At the r2SCAN level, GaIn2Rh3 (Cmmm, No. 65) shows an interband contribution to ε_2 at 3 eV of 11 and an interband contribution to ε_2 at 5 eV of 6.5.

According to r²SCAN+U, Sr3CaFe4O12 (Amm2) has an intraband plasma frequency of 3.18 eV, a Fermi-surface rms average of v_F of 6.28 ×10⁵ m/s, a ρλ of 32.0 ×10⁻¹⁶ Ω m², an ω_p,min of 3.13 eV, a largest principal value of ω_p of 3.28 eV and a ρ_0λ along the best axis of 30.9 ×10⁻¹⁶ Ω m².

According to a dielectric-dependent hybrid+SOC, KTaO3/KNbO3 (substrate: LaGaO3(001)) has a valence band offset (first layer relative to the second layer) of -0.198 eV, a calculated energy gap of the first layer of 3.861 eV and a calculated energy gap of the second layer of 2.989 eV.

According to r2SCAN, Ca2V2O9 (C2/c, No. 15) has an average partial charge on calcium by Bader partitioning of 1.64 e, an average partial charge on vanadium by Bader partitioning of 2.26 e and an average partial charge on oxygen by Bader partitioning of -0.87 e.

According to r2SCAN, Sc2AsTe (R3m, No. 160) has a reflectivity (450 nm) of 38 %, a reflectivity (550 nm) of 38 %, a reflectivity (633 nm) of 39 % and a reflectivity (650 nm) of 39 %.

At the HSE06+SOC level, holes in InCdPS (R3m, No. 160) shows a (PF/τ)_max (300 K, abs(S) ≥ 100 μV/K) of 8.5 ×10¹⁰ W/(m K² s).

According to r2SCAN, a random alloy of GdAl0.25Sc0.75O3 (Pnma) has a ΔH_f of -3.73 eV per atom.

At the r²SCAN+rVV10 level, Sn3PSe2 (I4/mmm, No. 139) shows a N(E_F) of 0.35 per eV per atom.

According to r2SCAN, Sc3Zn2 (P4/mmm) has a real part of the relative permittivity at 633 nm of 0.64 and an imaginary part of the relative permittivity at 633 nm of 15.

At the r²SCAN+rVV10 level, Ac2MgHfS6 (P21/c) shows a magnetization M of 0.00 μ_B/atom.

According to r2SCAN, La2Ni3RuSn4 (P-4m2) has an electric field gradient V_zz at La of -2.30 ×10²¹ V/m², an asymmetry parameter η of the La EFG tensor of 0.83, an absolute value of eQV_zz/h at the lanthanum nucleus of 11.5 MHz, a maximum lanthanum nuclear quadrupole resonance (NQR) frequency of 2.27 MHz, an electric field gradient V_zz at Ru of -3.53 ×10²¹ V/m² and an asymmetry parameter η of the Ru EFG tensor of 0.00.

According to r²SCAN+SOC, holes in WMgO4 (P2/c, No. 13) has a thermoelectric power (TEP) at 900 K with doping of 1e+18 per cubic centimetre of 824 uV/K, a thermoelectric power (TEP) at 900 K with doping of 1e+19 per cubic centimetre of 625 uV/K, a thermoelectric power (TEP) at 900 K with doping of 1e+20 per cubic centimetre of 428 uV/K and a thermoelectric power (TEP) at 900 K with doping of 1e+21 per cubic centimetre of 240 uV/K.

At the HSE06 level, MnLaC2 (P4_1, No. 76) shows a magnetization M of 0.67 μ_B/atom.

According to r²SCAN+SOC, Al2SrSi2 (P-3m1, No. 164) (remark: The undoped crystal's own electrons and holes change the coefficient by 10 μV/K or more up to 10²⁰ per cm³ at 300 K, up to 10²⁰ at 600 K and up to 10²¹ at 900 K, and the second set's often at heavier doping and lower temperature too. Those values, of which some even have their sign reversed, hang on the overlap, and on giving electrons and holes the same relaxation time. r2SCAN can close a real gap. HSE06 gives these bands no gap) has an intrinsic conductivity per unit relaxation time (σ/τ) at room temperature of 27 ×10¹⁸ per Ω m s, an intrinsic conductivity per unit relaxation time (σ/τ) at T = 600 K of 32 ×10¹⁸ per Ω m s and an intrinsic conductivity per unit relaxation time (σ/τ) at T = 900 K of 39 ×10¹⁸ per Ω m s.

At the PBEsol level, Cu5MoNbTi (P4/mmm, No. 123) shows a lowest ω_opt(Γ) (< 0 if imaginary) of 132.8 cm-1, a phonon-limited basal-plane resistivity at room temperature of 22.87 μΩ·cm, a phonon resistivity ρ_ph parallel to c at room temperature of 127.7 μΩ·cm, an electron-phonon coupling constant λ of 0.382 and an average distance an electron travels between collisions at room temperature of 4.297 nm.

According to r²SCAN+rVV10, a body-centered cubic Mo (100)/rhombohedral GeTe (11-20) junction (remark: this method failed a lab check: work of separation) has a separation work of 3.25 J/m2.